DFT results

r2SCAN meta-GGA run on Cu2PdGa [P4/mmm, No. 123] finished: bulk modulus = 160 GPa